First-principles data

ReBaO4Cl (Pmn21, No. 31) was studied in r2SCAN shifted to the HSE06 gap, where its refractive index n_a at 589 nm equals 1.95, its refractive index at 589 nm for light polarized along b equals 1.96 and its refractive index at 589 nm for light polarized along c equals 1.94.
Hf4InSnC2 (P-6m2) was studied in DFT-r2SCAN, where its Hf 5d PDOS per atom integrated over occupied states equals 3.0, its occupied Hf 5d band center relative to the Fermi level equals -3.08 eV, its In 5s PDOS per atom integrated over occupied states equals 1.1, its occupied In 5s band center relative to the Fermi level equals -5.55 eV, its In 5p PDOS per atom integrated over occupied states equals 2.2 and its occupied In 5p band center relative to the Fermi level equals -2.68 eV.
Within DFT-r2SCAN, Ba2Pd6AlSn (C2/m) is found to have a resistivity–mean free path product along the worst axis of 36.7 ×10⁻¹⁶ Ω m².
the cobalt(0001)/fluorite-type lead fluoride (111) interface was studied in r2SCAN+rVV10 (remark: this method failed a lab check: a work of adhesion's change between two substrates), where its ideal work of separation (W_sep) equals 0.780 J m-2, its min(W_sep, 2γ_metal) equals 0.780 J m-2 and its contact angle equals 134 degrees.
Zr3S4 (Pm-3m, No. 221) was studied in DFT-r2SCAN, where its ρ equals 4.82 g/cm3, its energy relative to competing phases equals 144 meV atom⁻¹, its cohesive energy equals 5.85 eV atom⁻¹ and its DOS(E_F) equals 0.53 per eV per atom.
Within DFT-r2SCAN, Ni3Co4 (P63/m, No. 176) is found to have a net magnetization of 1.49 T and a spin polarization at the Fermi level of -62 %.
Ga2Zn2Mg (I4/mmm, No. 139) was studied in DFT-r2SCAN, where its N(E_F) equals 0.20 per eV per atom.
Within DFT-HSE06, SrSnSe2 (P21/c) is found to have a calculated bandgap of 1.47 eV.
Conduction electrons in Bi4Ba8OF2 (I4/mmm, No. 139) was studied in r2SCAN + SOC (remark: The undoped crystal's own electrons and holes change the coefficient by 10 μV/K or more up to 10¹⁹ per cm³ at 300 K, up to 10²⁰ at 600 K and up to 10²⁰ at 900 K, and the second set's often at heavier doping and lower temperature too. Those values, of which some even have their sign reversed, hang on the gap, and on giving electrons and holes the same relaxation time. r2SCAN usually makes a gap too narrow. HSE06 gives these bands a gap of 0.38 eV), where its 900 K Seebeck coefficient when doped to 1e+18 carriers per cubic centimeter equals 41 μV K⁻¹, its 900 K Seebeck coefficient when doped to 1e+19 carriers per cubic centimeter equals 23 μV K⁻¹ and its 900 K Seebeck coefficient when doped to 1e+20 carriers per cubic centimeter equals -93 μV K⁻¹.
Within DFT-r2SCAN, FrTaP2O8 (C2/m, No. 12) is found to have an effective electron mass in the b direction of 0.70 m_0, an electron effective mass along a of 1.8 m_0 and a m_e* (⊥ ab) of 21 m_0.
Within r2SCAN + SOC, PdCoBaSb2 (P4/nmm, No. 129) is found to have a Co orbital moment for magnetization along the a axis of 0.098 μB.
CuPdO2 (P2/m) was studied in r2SCAN+U, where its energy relative to competing phases equals 37 meV atom⁻¹.
Within r2SCAN with HSE06 band edges, F_O in forsterite (magnesium orthosilicate) (Pnma, No. 62) (defect on 8d at 0.16, 0.53, 0.28, under the growth conditions where it forms most easily) is found to have a defect formation enthalpy with the Fermi energy at midgap of 0.51 eV.
SmCo3B2 (P6/mmm) was studied in DFT-r2SCAN, where its Sm 5d projected DOS at the Fermi level (states/eV per Sm atom) equals 0.22, its Co 3d projected DOS at the Fermi level (states/eV per Co atom) equals 0.40 and its B 2p projected DOS at the Fermi level (states/eV per B atom) equals 0.21.
Pt2BaO6 (P-31m, No. 162) was studied in DFT-r2SCAN, where its magnitude of the Pt spin magnetic moment with spin-orbit coupling equals 0.28 μB and its magnitude of the O spin magnetic moment with spin-orbit coupling equals 0.15 μB.
K3GdB6H24 (P21/c, No. 14) was studied in DFT-r2SCAN, where its effective density of states at the valence band edge at 300 K equals 1.2e+20 per cm³, its E(VB) − E(VB−1) in the spin channel of the valence-band maximum equals 0.00 eV and its depth of the opposite-spin valence-band top below the VBM equals 0.10 eV.
Within r2SCAN+rVV10, AlInSe2 (I4/mcm, No. 140) (at 600 kelvin) is found to have a median phonon group velocity (heat-carrying modes, κ_max direction) of 2.3 km s⁻¹ and a τ_median of heat carriers along the axis of largest κ of 1.5 ps.
NiCaSr2Ba (P4/mmm, No. 123) was studied in DFT-r2SCAN, where its imaginary part of the interband dielectric function at 0.5 eV equals 36, its imaginary part of the interband dielectric function at 0.75 eV equals 27, its imaginary part of the interband dielectric function at 1 eV equals 20, its imaginary part of the interband dielectric function at 1.25 eV equals 20, its imaginary part of the interband dielectric function at 1.5 eV equals 15 and its imaginary part of the interband dielectric function at 2 eV equals 9.1.
MgZnO2 (P4/mmm) (+1.5% uniaxial strain along [110]) was studied in DFT-PBEsol (remark: without LO-TO splitting), where its ω_max(Γ) equals 504 cm^-1.
Ga2AgLiTe4 (I-4, No. 82) was studied in DFT-r2SCAN, where its calculated bandgap equals 1.47 eV.
K3RbO2 (P-4m2, No. 115) was studied in r2SCAN + SOC, where its magnitude of the valence-band spin splitting equals 0.00 meV and its conduction-band spin splitting equals 0.00 meV.
Within DFT-r2SCAN, Ga12Zn5O2N14 (Pnnm, No. 58) is found to have a compression modulus of 166 GPa.
Within DFT-r2SCAN, calcium chromate (Cmcm, No. 63) is found to have a single-crystal elastic constant C11 of 118 GPa, a single-crystal elastic constant C12 of 29.6 GPa, a single-crystal elastic constant C13 of 17.4 GPa, a single-crystal elastic constant C22 of 129 GPa, a single-crystal elastic constant C23 of 36.8 GPa and a single-crystal elastic constant C33 of 154 GPa.
BiLa3Sc4O12 (P1, No. 1) (biaxial ε_∥ = +2%, (001) plane) was studied in DFT-r2SCAN, where its ΔE vs. the undeformed cell equals 7.532 meV atom⁻¹ and its mean in-plane stress σ_∥ (positive = tensile) equals 4.346 GPa.